r2SCAN run on Cu4O3 (I41/amd) (remark: in a magnetic state that probably isn't this functional's lowest, since another run in it finds one of lower formation energy) finished: conventional cell volume = 334.3 Å³, number of formula units Z = 4